Computed values

Q: What does DFT-r2SCAN give for Sc₅Pd₄Sn in #123?
A: The Re(ε) at 633 nm is -4.0 and the ε_2 at 633 nm is 10.

Task: estimate the r²SCAN+U result for Ba₂Cu(AsO₄)₂ in #2.
Answer: Ba 5p PDOS per atom integrated over occupied states 5.9, centre of gravity of the occupied Ba 5p states with respect to the top of the valence band -10.53 eV, Cu 3d PDOS per atom integrated over occupied states 9.2, centre of gravity of the occupied Cu 3d states with respect to the top of the valence band -3.39 eV, As 4s PDOS per atom integrated over occupied states 0.5 and centre of gravity of the occupied As 4s states with respect to the top of the valence band -8.14 eV

Q: What does DFT-r2SCAN give for CaMg₃Zn in #11?
A: The interband contribution to ε_2 at 3 eV is 5.2 and the interband contribution to ε_2 at 5 eV is 2.1.

Task: estimate the DFT-r2SCAN result for Ba₂LaF₆ in #71.
Answer: number of interstitial electrons per formula unit 0.24